AgGaO2 (space group Pna21)
functional: r2SCAN + SOC
remark: The undoped crystal's own electrons and holes change the coefficient by 10 μV/K or more up to 10¹⁹ per cm³ at 600 K and up to 10²⁰ at 900 K, and the second set's often at heavier doping and lower temperature too. Those values, of which some even have their sign reversed, hang on the gap, and on giving electrons and holes the same relaxation time. r2SCAN usually makes a gap too narrow. HSE06 gives these bands a gap of 1.78 eV; The holes are so heavy that they may hop rather than move in bands, which the calculation assumes
intrinsic Seebeck coefficient along the a axis at 600 K: -470 uV/K
intrinsic Seebeck coefficient along the a axis at 900 K: -313 uV/K
thermoelectric power of the undoped crystal parallel to the b axis at 600 K: -446 uV/K
thermoelectric power of the undoped crystal parallel to the b axis at 900 K: -298 uV/K
intrinsic Scc(600 K): -462 uV/K
intrinsic Scc(900 K): -306 uV/K

Li7Ge2 (space group Cmmm)
functional: HSE06 + SOC
intrinsic Scc(300 K): 0 uV/K
intrinsic Scc(600 K): 0 uV/K
intrinsic Scc(900 K): 1 uV/K

half-Heusler NiLuSb
functional: HSE06 + SOC
S_undoped(300 K): 100 uV/K
S_undoped(600 K): 35 uV/K
S_undoped(900 K): 18 uV/K

ZnSr2SbP (space group Cmc21)
functional: r2SCAN + SOC
remark: The undoped crystal's own electrons and holes change the coefficient by 10 μV/K or more up to 10¹⁸ per cm³ at 600 K and up to 10¹⁹ at 900 K, and the second set's often at heavier doping and lower temperature too. Those values hang on the gap, and on giving electrons and holes the same relaxation time. r2SCAN usually makes a gap too narrow. HSE06 gives these bands a gap of 0.62 eV
S_undoped(300 K): 256 uV/K
S_undoped(600 K): 136 uV/K
S_undoped(900 K): 95 uV/K

SrCaSn2Te4 (space group P2/m)
functional: HSE06 + SOC
undoped Seebeck coefficient along the best-conducting direction at 900 K: -189 uV/K
intrinsic Seebeck coefficient along the second most conductive axis at 900 K: -164 uV/K
thermopower S at 900 K (undoped, direction of third-highest electrical conductivity): 411 uV/K

VTaCu6S8 (space group P-4m2)
functional: r2SCAN + SOC
remark: The undoped crystal's own electrons and holes change the coefficient by 10 μV/K or more up to 10¹⁸ per cm³ at 900 K, and the second set's often at heavier doping and lower temperature too. Those values hang on the gap, and on giving electrons and holes the same relaxation time. r2SCAN usually makes a gap too narrow. HSE06 gives these bands a gap of 2.14 eV
S_undoped(600 K): 666 uV/K
S_undoped(900 K): 554 uV/K

B2 RuHf (space group Pm-3m)
functional: r2SCAN + SOC
remark: The undoped crystal's own electrons and holes change the coefficient by 10 μV/K or more up to 10²¹ per cm³ at 300 K, up to 10²¹ at 600 K and up to 10²¹ at 900 K, and the second set's often at heavier doping and lower temperature too. Those values hang on the overlap, and on giving electrons and holes the same relaxation time
S_undoped(300 K): 5 uV/K
S_undoped(600 K): 9 uV/K
S_undoped(900 K): 10 uV/K

InCuSrS3 (space group P21/m)
functional: HSE06 + SOC
undoped Seebeck coefficient along the best-conducting direction at 900 K: -111 uV/K
intrinsic Seebeck coefficient along the second most conductive axis at 900 K: -1001 uV/K
thermopower S at 900 K (undoped, direction of third-highest electrical conductivity): -968 uV/K